Simulation summary

Crystal  Space group  Case  Functional  Remark  Result  observed
V₂BaO₆  No. 60  -  r²SCAN  -  magnetic moment 0.00 μ_B/atom  -
Mg₃B₂O₆  No. 58  substitutional lithium on the magnesium site, Wyckoff position 2a at (0, 0, 0), chemical potentials most favourable to the defect  r²SCAN with HSE06 band edges  further charges may be stable  midgap formation energy -0.51 eV  -
PtB  No. 2  -  r²SCAN  -  elastic tensor component C24 14.7 GPa; elastic tensor component C25 -34.8 GPa; elastic tensor component C26 83.5 GPa; elastic tensor component C34 30.8 GPa; elastic tensor component C35 -40.3 GPa; elastic tensor component C36 86.0 GPa  -
Zn₄Gd₈Ba₅O₂₁  No. 87  -  r²SCAN  -  paramagnetic Curie–Weiss temperature -19 K  -
titanium(III) oxide (0001) (R3̄c)/tin diselenide (0001) (P3̄m1) interface  -  -  r²SCAN+rVV10  -  shortest nearest-neighbor distance across the interface 2.32 Å  -
Os₂LiCsO₈  No. 12  -  r²SCAN  -  effective mass of electrons 6.50 m_0  -
SnZnCu₂Se₄  No. 121  -  B3PW91  -  calculated direct gap Eg,dir 0.937 eV  SnZnCu2Se4 (tetragonal, I-4): band gap 1.0 eV
SrNi3Zn9  C2/m  -  r²SCAN  -  elastic tensor component C11 189 GPa; elastic tensor component C12 58.5 GPa; elastic tensor component C13 67.3 GPa; elastic tensor component C22 124 GPa; elastic tensor component C23 90.5 GPa; elastic tensor component C33 138 GPa  -
MgCa₃  No. 221  -  r²SCAN  -  density of states at the Fermi energy 1.10 per eV per atom  -
MnSbSe₂I  No. 12  -  r²SCAN+rVV10  -  ω_max 227 cm-1; ωLO,max at Γ 227 cm-1  -
NaHg  R-3m  at 4 GPa  GGA-PBEsol  -  ΔH relative to Pmma 116.0 meV atom⁻¹  -
Th2NpN5  C2/c  -  r²SCAN shifted to the HSE06 gap  -  static index of refraction (electronic only) 2.96; high-frequency dielectric constant 8.75; RI at 589 nm 3.36; optical birefringence (λ → ∞) 0.150; 589 nm birefringence 0.064; direct absorption edge (α = 1 μm⁻¹) 1.92 eV  -
SnAu₃Y₂  No. 25  -  r²SCAN  -  spectral position of the reflectivity minimum 680 nm; R_min at the reflectivity dip 50 %  -
AlCu₂S₃  No. 9  -  r²SCAN  -  average volume per atom 18.1 Å^3/atom  -
SrAu3In4  P4/mmm  -  r²SCAN  -  B0 70 GPa  -
Rb2MgC2O6  R-3m  -  PET-OMAD-S+D3(BJ) (machine-learned potential)  without LO-TO splitting  top zone-centre optical mode 1424 cm-1  -
PtPdSe4  P21/c  +1.5% biaxial strain in the (001) plane  rVV10  -  frequency of the lowest Γ-point optical mode (negative values denote imaginary frequencies) 20.43 cm-1  -
α-Al₂O₃  No. 167  complex formed by substitutional nitrogen on the oxygen site and substitutional nitrogen on the oxygen site  HSE  -  magnetic moment (q = +2) 2 Bohr magnetons; magnetic moment (q = +1) 1 Bohr magnetons; magnetic moment (q = 0) 0 Bohr magnetons; magnetic moment (q = -1) 1 Bohr magnetons; magnetic moment (q = -2) 0 Bohr magnetons  -
Bi2AmO4At  P4/mmm  -  r²SCAN  -  magnetic moment 0.00 μ_B/atom  -
BaIn2O4  P21/c  (001) surface, ending in O over BaIn2O2, from the bulk band edges  r²SCAN  -  surface EA 3.67 eV  -
Y3RhPt2In3  P-62m  -  r²SCAN  -  elastic tensor component C11 149 GPa; elastic tensor component C12 91.9 GPa; elastic tensor component C13 94.0 GPa; elastic tensor component C33 120 GPa; elastic tensor component C44 48.8 GPa  -
VMnAlB2  Amm2  -  r²SCAN  -  2p orbital population per B atom (occupied states) 2.7; barycentre of the filled part of the B 2p band referenced to the Fermi energy -5.23 eV  -
bismuth oxyselenide (103) (I4/mmm)/aluminum phosphide (110) (F4̄3m) interface  -  -  r²SCAN+rVV10 with HSE06 band edges  -  valence band lineup (Bi₂O₂Se measured from AlP) 0.120 eV; conduction band lineup (Bi₂O₂Se measured from AlP) -1.20 eV  -
MoSSe  No. 8  -  rVV10  -  average volume per atom 19.9 Å^3/atom  -
Mn₃Cr₂SbP₆O₂₄  No. 1  -  r²SCAN+U  -  3d orbital population per Mn atom (occupied states) 5.1; centroid of the occupied Mn 3d PDOS (E_VBM = 0) -2.72 eV; 3d orbital population per Cr atom (occupied states) 4.0; centroid of the occupied Cr 3d PDOS (E_VBM = 0) -4.05 eV; 5s orbital population per Sb atom (occupied states) 0.7; centroid of the occupied Sb 5s PDOS (E_VBM = 0) -11.87 eV  -
thallium(0001) deposited on dinickel boride (112) (CuAl2 structure)  -  -  r²SCAN+rVV10  -  work of separation 1.94 J m-2; work of adhesion (capped at twice the metal surface energy) 0.94 J m-2; wetting angle θ 0 °; interlayer distance at the interface 1.82 Å  -
CrCu₂S₄  No. 121  absolute temperature 300 K  r²SCAN+rVV10  -  a-axis lattice thermal conductivity 12 W/m·K; κL along b 12 W/m·K; lattice thermal conductivity κl in the c direction 2.0 W/m·K  -
CrP₂  No. 12  -  r²SCAN  -  imaginary part of the interband dielectric function at 0.5 eV 7.7; imaginary part of the interband dielectric function at 0.75 eV 11; imaginary part of the interband dielectric function at 1 eV 11; imaginary part of the interband dielectric function at 1.25 eV 12; imaginary part of the interband dielectric function at 1.5 eV 13; imaginary part of the interband dielectric function at 2 eV 12  -
Cu2SiSe3  Cc  -  r²SCAN  -  single-axis r.m.s. amplitude of vibration of Si at 0 K 4.9 pm; single-axis r.m.s. amplitude of vibration of Si at 300 K 9.1 pm; single-axis r.m.s. amplitude of vibration of Cu at 0 K 5.4 pm; single-axis r.m.s. amplitude of vibration of Cu at 300 K 13.0 pm; single-axis r.m.s. amplitude of vibration of Se at 0 K 4.2 pm; single-axis r.m.s. amplitude of vibration of Se at 300 K 9.7 pm  -
Sn₄Au₃AgCa₂  No. 115  -  r²SCAN  -  bulk resistivity times mean free path along the axis where the product is largest 18.1 ×10⁻¹⁶ Ω m²  -
Al₂Zr₅C₃  No. 166  at the lattice parameters of Ti₅Al₂C₃  GGA-PBEsol  -  electronic DOS in a window of about ±0.2 eV centered on the Fermi energy 0.579 states/eV per atom  -
SrCa2S3  Immm  -  r²SCAN  -  hole mass along the b-axis 0.79 m_0; a-axis hole effective mass 0.97 m_0; c-axis hole effective mass 0.98 m_0  -